Crystal & Symmetry & System & Functional & Result \\
\hline
HfTiCu2Si4 & P4mm, No. 99 & - & r²SCAN & orbital-resolved DOS at E_F for Hf 5d (eV⁻¹ per Hf atom) 0.75; orbital-resolved DOS at E_F for Ti 3d (eV⁻¹ per Ti atom) 0.97; orbital-resolved DOS at E_F for Cu 3d (eV⁻¹ per Cu atom) 0.14; orbital-resolved DOS at E_F for Si 3p (eV⁻¹ per Si atom) 0.24 \\
Cs3Sn2I4Cl3 & Imm2, No. 44 & Mössbauer hyperfine parameters of 119Sn & r²SCAN+rVV10 & Sn isomer shift δ (vs. CaSnO3 or SnO2) 4.03 mm/s; quadrupolar splitting for Sn 0.38 mm/s; EFG tensor eigenvalue V_zz for Sn -4.14 ×10²¹ V/m²; η_Q(Sn) 0.87 \\